Ta3Si [I-4] / r2SCAN / interband imaginary permittivity ε″ at 3 eV 17 / interband imaginary permittivity ε″ at 5 eV 11
ZrHf2ScP4 [P2/m] / r2SCAN / interband imaginary permittivity ε″ at 0.5 eV 33 / interband imaginary permittivity ε″ at 0.75 eV 14 / interband imaginary permittivity ε″ at 1 eV 9.2 / interband imaginary permittivity ε″ at 1.25 eV 7.2 / interband imaginary permittivity ε″ at 1.5 eV 6.4 / interband imaginary permittivity ε″ at 2 eV 7.7
Ga2PtCa2 [C2/m] / r2SCAN / interband imaginary permittivity ε″ at 3 eV 8.8 / interband imaginary permittivity ε″ at 5 eV 5.9
Sc3Ni8Zn [R3m] / r2SCAN / interband imaginary permittivity ε″ at 3 eV 12 / interband imaginary permittivity ε″ at 5 eV 8.6